First-principles data

Task: estimate the r²SCAN result for MnSc2S4 (C2/m) (at 600 K).
Answer: lattice thermal conductivity 1.8 W/m-K, monoisotopic lattice thermal conductivity 1.8 W/m-K, κ$_{ph}$ with boundary scattering for 100 nm grains 1.5 W/m-K, lattice thermal diffusivity α$_L$ 0.91 mm²/s, C$_V$ 1.99 MJ/(m³ K) and heat-capacity-weighted anharmonic phonon linewidth as a percentage of frequency 5.7

Q: What does r²SCAN give for trigonal AlMgYGe$_2$ (#156)?
A: The 4d-projected electron count per Y site in the occupied bands is 2.0, the Y 4d-band center vs. E$_F$ (occupied states) is -2.88 eV, the 3p-projected electron count per Al site in the occupied bands is 2.0, the Al 3p-band center vs. E$_F$ (occupied states) is -4.47 eV, the 4s-projected electron count per Ge site in the occupied bands is 1.4 and the Ge 4s-band center vs. E$_F$ (occupied states) is -8.98 eV.

Q: What does a dielectric-dependent hybrid + SOC give for the junction between SrHfO$_3$ and LaScO$_3$, pseudomorphic on SrHfO$_3$(001)?
A: The valence band discontinuity ΔE$_v$ (positive if higher in SrHfO$_3$) is -0.478 eV, the theoretical bandgap of SrHfO$_3$ is 6.437 eV and the theoretical bandgap of LaScO$_3$ is 6.132 eV.

Task: estimate the r²SCAN with HSE06 band edges result for Si on B's site in BiSc(BO3)2 (R-3).
Answer: transition level (+/-) above E$_v$ 3.30 eV and transition level (+/-) below E$_c$ 1.82 eV